- MgCdZn3S5 in #160: DFT-HSE06 calculated E_g 2.90 eV